Calculated properties

BaNiC2 (space group Amm2), electrons in the conduction band / HSE06 + SOC / thermoelectric power (TEP) at 900 K with doping of 1e+18 per cubic centimetre: -101 μV/K / thermoelectric power (TEP) at 900 K with doping of 1e+19 per cubic centimetre: -503 μV/K / thermoelectric power (TEP) at 900 K with doping of 1e+20 per cubic centimetre: -379 μV/K / thermoelectric power (TEP) at 900 K with doping of 1e+21 per cubic centimetre: -188 μV/K